Calculated properties

Formula, Symmetry, Case, Method, Remark, Result
BaCuSF, #129, point defect S_F, r2SCAN with HSE06 band edges, further charges may be stable, zero phonon line (electron capture at charge 0) 2.61 eV
Li₃NbO₄, #217, "point defect F_O, on the 24g position, fractional coordinates 0.12, 0.12, 0.64", r2SCAN with HSE06 band edges, -, zero phonon line (hole capture at charge 0) 4.47 eV; relaxation energy (hole capture at charge 0) 1.14 eV; mean phonon energy (hole capture at charge 0) 73 meV; lower bound on the Huang Rhys factor (hole capture at charge 0) 15.7; classical barrier to nonradiative capture (hole capture at charge 0) 2.43 eV; emission peak if radiative (hole capture at charge 0) 3.33 eV
ZrO₂, #29, point defect Niᵢ, r2SCAN with HSE06 band edges, further charges may be stable, zero phonon line (electron capture at charge +2) 3.01 eV; relaxation energy (electron capture at charge +2) 1.11 eV; emission peak if radiative (electron capture at charge +2) 1.90 eV; emission width at 300 K (electron capture at charge +2) 0.67 eV
C₁₆H₆O₈Pb₂, #12, "point defect V_O, Wyckoff 8j, x = 0.12, y = 0.13, z = 0.33", r2SCAN+rVV10 with HSE06 band edges, -, zero phonon line (electron capture at charge +1) 2.04 eV; relaxation energy (electron capture at charge +1) 1.63 eV; mean phonon energy (electron capture at charge +1) 60 meV; classical barrier to nonradiative capture (electron capture at charge +1) 0.03 eV
K₂(OH)Br, #11, point defect Oᵢ, r2SCAN with HSE06 band edges, -, zero phonon line (hole capture at charge -1) 3.74 eV; relaxation energy (hole capture at charge -1) 3.18 eV
orthorhombic Sc₂Mo₃O₁₂, -, point defect Hᵢ, r2SCAN with HSE06 band edges, -, zero phonon line (hole capture at charge 0) 4.16 eV; relaxation energy (hole capture at charge 0) 1.19 eV; mean phonon energy (hole capture at charge 0) 91 meV; lower bound on the Huang Rhys factor (hole capture at charge 0) 13.1; classical barrier to nonradiative capture (hole capture at charge 0) 1.84 eV; emission peak if radiative (hole capture at charge 0) 2.96 eV
B-Ta2O5, C2/c, "Cl on O's site, site 4e at 0 0.1 0.25", r2SCAN with HSE06 band edges, further charges may be stable, zero phonon line (hole capture at charge 0) 4.28 eV; relaxation energy (hole capture at charge 0) 0.62 eV; mean phonon energy (hole capture at charge 0) 77 meV; lower bound on the Huang Rhys factor (hole capture at charge 0) 8.0; classical barrier to nonradiative capture (hole capture at charge 0) 5.46 eV; emission peak if radiative (hole capture at charge 0) 3.66 eV
Rb₅LiO₂Te, #123, point defect Ni_Li, r2SCAN+rVV10 with HSE06 band edges, "further charges may be stable; Its formation energy is below zero at every Fermi level, so either the crystal takes up this defect in bulk, or a competing phase that would limit it isn't listed", zero phonon line (hole capture at charge 0) 1.35 eV; relaxation energy (hole capture at charge 0) 0.53 eV; mean phonon energy (hole capture at charge 0) 57 meV; lower bound on the Huang Rhys factor (hole capture at charge 0) 9.3; classical barrier to nonradiative capture (hole capture at charge 0) 0.32 eV; emission peak if radiative (hole capture at charge 0) 0.82 eV